Calculated properties

Calculations on MnCoNi₆ [P4/mmm] with r²SCAN yield a net moment per formula unit of 9.95 μB.

Calculations on ZnNi₂F₆ [P-31m] with r2SCAN+rVV10 yield a magnetic moment of 0.00 μB per formula unit.

With HSE, we obtain for Ba₄SiP₄ [P-43n] a magnetic moment of 0.00 μB per formula unit.

With r²SCAN, we obtain for ZnAlGeN₃ [I-42d] a net magnetic moment of 0.00 μB per formula unit.

With r²SCAN, we obtain for HfTiRhCu₃ [P4mm] (remark: another spin order may be lower) a net magnetic moment per f.u. of 0.52 μB.

With r²SCAN, we obtain for alpha-silicon nitride a net moment per formula unit of 0.00 μB.

With GGA-PBEsol, we obtain for NbCo₆Al₅ [Cmmm] (remark: other calculations of this phase find no net moment) a total magnetic moment of 2.08 μB/formula unit.

Calculations on Ag₂Cr₂SnS₆ [C2/m] with r²SCAN (remark: other calculations of this phase find no net moment) yield a total magnetic moment of 6.00 μB per formula unit.

With r2SCAN+U, we obtain for BeWO4 [I41/amd] a magnetic moment per formula unit of 0.00 μB.

Calculations on Zr₂CrZn₃ [R-3m] with WC yield a total magnetic moment of 0.00 μB/formula unit.

With HSE, we obtain for AgGaTe2 [Pmc21] a net moment of 0.00 μB/formula unit.

With r²SCAN, we obtain for Hf₃Nb₂B₆ [Cmmm] a magnetic moment per formula unit of 0.00 μB.

Calculations on ScNiO₃ [Pnma] with GGA-PBEsol (remark: another spin order may be lower) yield a total spin moment per formula unit of 0.95 μB.

Calculations on SnGeS₂ [Pmn2₁] with r2SCAN+rVV10 yield a net magnetic moment of 0.00 μB per formula unit.

With r2SCAN+U, we obtain for KMnOCl₂ [I4/mcm] a net moment per formula unit of 0.00 μB.

Calculations on Bi2SnO4 [P42/mbc] with r2SCAN+rVV10 yield a magnetic moment of 0.00 μB per formula unit.

Calculations on pyrochlore Hg₂Nb₂O₇ with HSE yield a magnetic moment of 0.00 μB per formula unit.

Calculations on MgVO₂ [R-3m] with r2SCAN+U yield a total spin moment per formula unit of 0.00 μB.

With vdW-DF-C09, we obtain for NbMoO5 [Amm2] a total spin moment per formula unit of 0.33 μB.

With rev-vdW-DF2, we obtain for Ga2IBr4Cl3 [P2] a magnetic moment per formula unit of 0.00 μB.

With r²SCAN, we obtain for Nb6RhAu [Pm-3] a magnetic moment of 0.00 μB/formula unit.

Calculations on KNa2BiF6 [R3] with r2SCAN+rVV10 yield a magnetic moment of 0.00 μB/formula unit.

With r²SCAN, we obtain for CaLa₂Cu₂O₇ [I4/mmm] a magnetic moment of 0.00 μB per formula unit.

With r2SCAN+rVV10, we obtain for PtNi₂Co₃ [P4/mmm] (remark: another spin order may be lower) a magnetic moment per formula unit of 7.55 μB.

With r2SCAN+rVV10, we obtain for Rh₂SnTe [P2₁/m] a total magnetic moment of 0.00 μB/formula unit.

Calculations on Y3CS2 [P-3m1] with GGA-PBEsol yield a net magnetic moment of 0.00 μB/formula unit.

With PBEsol+SOC, we obtain for Li₅IrO₄ [C2/m] (remark: other calculations of this phase find no net moment) a net magnetisation of 0.78 μB per formula unit.

With r2SCAN+rVV10, we obtain for Y₄Zr₄O₅N₄I₆ [Immm] a net moment per formula unit of 0.00 μB.

Calculations on ThOTe (thorium oxytelluride) [P4/nmm] with r²SCAN yield a magnetic moment of 0.00 μB per formula unit.

Calculations on GdOF (gadolinium oxyfluoride) [R-3m] with mTASK (remark: other calculations of this phase find no net moment) yield a total spin moment of 7.00 μB/formula unit.

Calculations on NaTa₄O₈ [Cm] with r²SCAN yield a net magnetic moment of 0.00 μB per formula unit.

With HSE06+D3, we obtain for Ba₃Cu(PF₆)₈ [Amm2] (remark: the magnetic order is undecided) a total spin moment of 1.00 μB/formula unit.